First-principles data

InSb3Se3Te3 (Pm); r2SCAN+rVV10; lowest zone-centre optic mode frequency (negative when imaginary): 40.32 cm^-1